crystal; symmetry; functional; result
PbCs2GeI6; Fm-3m; r2SCAN+rVV10; magnetic moment 0.0 μB/atom
Al4CuEu2Ge2; I4/mmm; DFT (r2SCAN); volume 20 Å³/atom